Within r2SCAN+rVV10 with HSE06 band edges, Se on Cd's site in CdZnSe2 (space group Cm) (site 2a at 0 0 0) is found to have a ZPL of the conduction-band-to-defect transition (initial charge state +1) of 1.38 eV, a relaxation energy E_rel (electron capture, initial charge +1) of 0.55 eV, a mean phonon energy E_ph for capture of an electron by the +1 charge state of 19 meV, a Huang–Rhys factor (lower bound) for electron capture in the +1 charge state of 29.4, a classical barrier for electron capture by multiphonon emission at a center of charge +1 of 0.31 eV and a vertical emission energy for radiative electron capture by the +1 state of 0.83 eV.